{"formula": "Na₃PrI₆", "sg": "C2, #5", "xc": "hybrid DFT (HSE06)", "remark": "4f levels left out", "computed band gap [eV]": 4.0}
{"formula": "B-Ta₂O₅", "sg": "C2/c, #15", "case": "Znᵢ center, at the allowed chemical potentials that minimize its formation energy", "xc": "r²SCAN with HSE06 band edges", "remark": "further charges may be stable", "formation energy with Fermi level in mid gap [eV]": -1.60}
{"formula": "K2CuVS4", "sg": "Fddd", "case": "As substituting for S, 1 in 16", "xc": "r²SCAN+rVV10", "substitution energy [eV]": 2.4}
{"formula": "As₃Se₂", "sg": "R3̄m, #166", "xc": "r²SCAN+rVV10", "elastic constant (C11) [GPa]": 116, "elastic constant (C12) [GPa]": 45.3, "elastic constant (C13) [GPa]": 29.2, "elastic constant (C33) [GPa]": 31.1, "elastic constant (C44) [GPa]": 9.0, "elastic constant (C14) [GPa]": -5.1}